Computed values

Within DFT (r2SCAN), monoclinic Ca2AgAuP2 in C2/m is found to have a cell volume V of 499.4 Å³ and a number of formula units Z of 4.

tetragonal Ta2NbMo5 in I4/mmm was studied in r2SCAN+SOC, where its volume of the conventional unit cell (16 atoms) equals 262.2 Å³.